DFT results

r2SCAN+rVV10 run on K2Cd2Te2Se in #12 finished: per-atom electron population of the occupied Te(5p) states = 5.1, centre of gravity of the occupied Te 5p states with respect to the top of the valence band = -1.55 eV, per-atom electron population of the occupied Se(4p) states = 5.3, centre of gravity of the occupied Se 4p states with respect to the top of the valence band = -1.13 eV
r2SCAN+U+rVV10 run on TiCl3 in P-1 finished: effective mass of electrons in the layer plane = 14 m_0, conduction-band density-of-states effective mass = 11 m_0, electron effective density of states (Nc) at 300 K = 8.8e+20 per cm³, splitting between the lowest CB and the next like-spin CB = 0.01 eV, effective mass of a hole (m*h) = 10 m_0, effective mass of holes within the layers = 9.9 m_0